First-principles data

GGA-PBE run on C₄CuSc₃ [Immm, No. 71], wavelength: 633, thickness: 10 finished: least plasma energy over polarisations = 2.25 eV, reflectance at 633 nm = 46 %, plasmonic quality −ε1/ε2 at 633 nm = 0.00, lightness L* = 68, redness a* = 7, yellowness b* = 2
GGA-PBE run on CaSn₃ [Pm3̄m, No. 221], wavelength: 633, thickness: 10 finished: least plasma energy over polarisations = 4.87 eV, reflectance at 633 nm = 86 %, plasmonic quality −ε1/ε2 at 633 nm = 2.00, lightness L* = 93, redness a* = -1, yellowness b* = 5
r²SCAN+rVV10 run on InNSr [P4/nmm, No. 129], wavelength: 633, thickness: 10 finished: least plasma energy over polarisations = 1.56 eV, reflectance at 633 nm = 35 %, plasmonic quality −ε1/ε2 at 633 nm = 0.00, lightness L* = 63, redness a* = 9, yellowness b* = -3
GGA-PBEsol run on MgIn2Te [I4/mmm], wavelength: 633, thickness: 10 finished: least plasma energy over polarisations = 4.54 eV, ratio of the second-greatest to the greatest of the three principal plasma energies = 1, reflectance at 633 nm = 64 %, plasmonic quality −ε1/ε2 at 633 nm = 0.17, lightness L* = 81, redness a* = 6